First-principles data

A Se dopant on a Te site in Hf$_{3}$Te$_{2}$ (space group I4/mmm, No. 139) (sublattice concentration 1/10) was studied in rVV10, where its DOS within ~0.4 eV of E$_{F}$ equals 0.635 states/eV per atom. A Mn dopant on a Fe site in Zr$_{5}$FeSb$_{3}$ (space group P6$_{3}$/mcm, No. 193) (sublattice concentration 1/4) was studied in DFT-r2SCAN, where its DOS within ~0.4 eV of E$_{F}$ equals 0.617 states/eV per atom, its degree of spin polarisation around E$_{F}$ equals 1.21 %, its cell spin magnetic moment equals 8.13 Bohr magnetons and its maximum local spin moment equals 3.615 Bohr magnetons. A Ga dopant on an Al site (site 1 of 3) in Sr$_{4}$CaAl$_{9}$ (space group R$\bar{3}$m, No. 166) (x_Ga = 11.1%) was studied in DFT-HSE06, where its DOS within ~0.4 eV of E$_{F}$ equals 0.380 states/eV per atom. K2TiRuO6 (space group Fm-3m) was studied in DFT-PBEsol, where its DOS within ~0.4 eV of E$_{F}$ equals 0.411 states/eV per atom. Within DFT-r2SCAN, La$_{5}$Rh$_{2}$Au (space group Fmmm, No. 69) is found to have a DOS within ~0.4 eV of E$_{F}$ of 1.032 states/eV per atom. Ni$_{5}$SiAs (space group P4/mmm, No. 123) was studied in r²SCAN+rVV10, where its DOS within ~0.4 eV of E$_{F}$ equals 0.509 states/eV per atom. Ta$_{2}$Nb$_{2}$Pt (space group Cm, No. 8) was studied in DFT-PBEsol, where its DOS within ~0.4 eV of E$_{F}$ equals 0.804 states/eV per atom, its modulus of rigidity (Hill average) equals 79.45 GPa, its aggregate Young's modulus Y (VRH) equals 212.7 GPa, its largest normal-mode wavenumber at the simulation cell's Brillouin-zone center equals 238.9 1/cm, its Ta$_{4}$Pt–Nb$_{4}$Pt mixing energy (I4/m endmembers as reference) equals -1.528 meV/atom and its Hill-averaged Poisson ratio equals 0.339. Within DFT-r2SCAN, Sn$_{3}$Ge$_{7}$Si$_{2}$ (space group Cm, No. 8) (+1% isotropic strain within the (010) plane) is found to have a DOS within ~0.4 eV of E$_{F}$ of 0.107 states/eV per atom, an energy difference ΔE with respect to the unstrained lattice of 2.282 meV/atom and an average in-plane stress (σ$_{xx}$ + σ$_{yy}$)/2 (tensile > 0) of 1.487 GPa. Within BEEF-vdW, a Cl dopant on an O site in Ba$_{2}$HfFeO$_{6}$ (space group Fm$\bar{3}$m, No. 225) (sublattice concentration 1/18) is found to have a DOS within ~0.4 eV of E$_{F}$ of 0.328 states/eV per atom, a degree of spin polarisation around E$_{F}$ of -76.43 %, a cell spin magnetic moment of 11.1 Bohr magnetons and a maximum local spin moment of 2.951 Bohr magnetons. HfZrC$_{2}$ (space group P6$_{3}$/mmc, No. 194) was studied in SOGGA, where its DOS within ~0.4 eV of E$_{F}$ equals 0.178 states/eV per atom. Within DFT-HSE06, an As dopant on a N site (site 3 of 3) in Ti$_{4}$VC$_{2}$N$_{3}$ (space group R3m, No. 160) (sublattice concentration 1/12) is found to have a DOS within ~0.4 eV of E$_{F}$ of 0.283 states/eV per atom. VTa$_{4}$HfC$_{6}$ (space group P$\bar{3}$m1, No. 164) was studied in DFT-PBEsol, where its DOS within ~0.4 eV of E$_{F}$ equals 0.346 states/eV per atom, its modulus of rigidity (Hill average) equals 223.2 GPa, its aggregate Young's modulus Y (VRH) equals 543.4 GPa, its elastic stiffness coefficient c$_{11}$ equals 604.9 GPa, its elastic stiffness coefficient c$_{12}$ equals 163.8 GPa and its elastic stiffness coefficient c$_{13}$ equals 196.1 GPa. Ba$_{3}$SrGa$_{4}$Si$_{4}$ (space group P$\bar{6}$m2, No. 187) was studied in DFT-PBEsol, where its DOS within ~0.4 eV of E$_{F}$ equals 0.457 states/eV per atom, its modulus of rigidity (Hill average) equals 42.24 GPa, its aggregate Young's modulus Y (VRH) equals 101.0 GPa, its elastic stiffness coefficient c$_{11}$ equals 126.3 GPa, its elastic stiffness coefficient c$_{12}$ equals 32.46 GPa and its elastic stiffness coefficient c$_{13}$ equals 26.13 GPa. Within DFT-r2SCAN, a K dopant on a Ba site in Ba$_{2}$Au$_{4}$Ga$_{3}$Sb (space group C222, No. 21) (sublattice concentration 1/6) is found to have a DOS within ~0.4 eV of E$_{F}$ of 0.415 states/eV per atom. Within DFT-PBEsol, a neutral Ru interstitial in Sc$_{3}$RuGa$_{2}$Al$_{3}$ (space group P31m, No. 157) (27 atoms per supercell) is found to have a DOS within ~0.4 eV of E$_{F}$ of 0.500 states/eV per atom. Within HSE12s, Hf$_{2}$Zr$_{4}$BC$_{3}$ (space group C2, No. 5) is found to have a DOS within ~0.4 eV of E$_{F}$ of 0.347 states/eV per atom and a HfZr$_{2}$C$_{2}$–HfZr$_{2}$B$_{2}$ mixing energy (Immm endmembers as reference) of -5.240 meV/atom.